First-principles data

Formula; Symmetry; Theory; Magnetic moment per atom [μ_B/atom]
O3SnZr; Pnma, #62; r2SCAN+rVV10; 0.0